Simulation summary

| crystal | symmetry | system | experiment | method | remark | result |
|---|---|---|---|---|---|---|
| HgFe(SCN)4 | I-4 | - | - | r2SCAN | - | electron DOS mass mde 1.4 mₑ; conduction band effective density of states Nc at 300 K 4.2e+19 cm^-3; separation between the lowest conduction band and the next one of the same spin 0.57 eV; separation between Ec↑ and Ec↓ 0.67 eV; hole eff. mass 5.6 mₑ; valence-band density-of-states effective mass 9.2 mₑ |
| C12H20O5 | C2 | - | - | r2SCAN+rVV10 | - | C 2p electron count per atom (filled states) 2.8; DOS-weighted average of E − E_VBM over occupied C 2p states -4.70 eV; H 1s electron count per atom (filled states) 0.7; DOS-weighted average of E − E_VBM over occupied H 1s states -4.96 eV; O 2p electron count per atom (filled states) 4.6; DOS-weighted average of E − E_VBM over occupied O 2p states -3.78 eV |
| C20H24N2O6S2 | P-1 | - | - | r2SCAN+rVV10 | - | ⟨q_Bader⟩(C) 0.12 e; ⟨q_Bader⟩(H) 0.09 e; ⟨q_Bader⟩(O) -1.33 e; ⟨q_Bader⟩(N) -1.45 e; ⟨q_Bader⟩(S) 3.13 e |
| zinc-blende GaSb | F-43m | Zr substituting for Ga, 1 in 16 | - | r2SCAN | - | unit-cell edge length a 6.172 angstrom; average bond length at the dopant site (4 nearest neighbors) 2.816 angstrom; ΔV/V (per-atom volumes) 2.000 % |
| MgCdCaSi2 | I-4m2 | - | - | HSE06 | without LO-TO splitting | ω_max(Γ) 437 cm⁻¹ |
| PaMnF6 | R-3 | - | - | r2SCAN+U | - | hull distance 32 meV/atom; density 4.36 g/cm3; ΔEf with SOC -3.670 eV per atom |
| Ti3SnC2 MAX phase | P63/mmc | - | - | PBEsol + SOC | - | plasma frequency ωp 3.9 eV; root-mean-square Fermi velocity 0.46 ×10⁶ m/s; electron–phonon coupling-weighted log-average phonon energy ħω_log 34 meV; ħω̄_2 45 meV; Eliashberg function moment 2∫ω α²F(ω) dω 440 meV²; phonon energy at 50% of the integrated e-ph coupling strength λ 34 meV |
| Sc5LuSiSe3S2 | Cm | - | - | r2SCAN | - | volume 20.0 Å³/atom |
| cobaltous fluoride | Pbcn | - | CoF2 (P42/mnm): density = 4.46 g/cm³ (298 K), bulk modulus = 102 GPa; CoF2 (rutile, P42/mnm): shear modulus = 39.22 GPa (298 K, Hill average from single-crystal elastic constants, resonance), Poisson's ratio = 0.347 (298 K, Hill average from single-crystal elastic constants, ultrasonic pulse) | r2SCAN+U | - | shear modulus 36.2 GPa; Young's modulus 97.6 GPa; Poisson ratio 0.35; density 4.65 g/cm3; incompressibility K 104 GPa; universal anisotropy 0.87 |
| Bi3AsO4F4 | P1 | - | - | r2SCAN+D3(BJ) | - | lowest zone-center optical phonon frequency (negative if imaginary) 56.42 cm⁻¹ |
| ZnBaCl4 | Pnna | - | - | derived from AMSET without the carriers' screening of phonons (r2SCAN's bands fitted to HSE06's, with spin-orbit coupling), and from the phonons' Boltzmann equation (r2SCAN+rVV10) | - | figure of merit zT at 600 K and optimal hole doping, with κl scaled from its 300 K value 0.051 |
| amorphous La32Zr29Mg21Hf18 oxide | - | - | - | r2SCAN+rVV10 | a learned potential made the glass | harmonic cV at 100 K 0.164 J/g·K; harmonic cV at 150 K 0.247 J/g·K; harmonic cV at 200 K 0.309 J/g·K; harmonic cV at 250 K 0.354 J/g·K; harmonic cV at 300 K 0.385 J/g·K; harmonic cV at 400 K 0.424 J/g·K |
| CdHgZn2S4 | I-4 | on the lattice of CdHgZn2Se4 | - | LDA | - | theoretical direct gap Eg,dir 0.430 eV |
| amorphous Al60Si21B19 oxynitride with 12% N | - | - | - | r2SCAN | a learned potential made the glass | static relative permittivity 6.838 |
| Bi2MnS4 | Fd-3m | - | - | r2SCAN+rVV10 | - | second-order elastic constant C11 85.7 GPa; second-order elastic constant C12 53.1 GPa; second-order elastic constant C44 22.9 GPa |
| SnNiPd | P4_2/mmc | - | - | PBEsol | - | formation energy -0.26 eV per atom |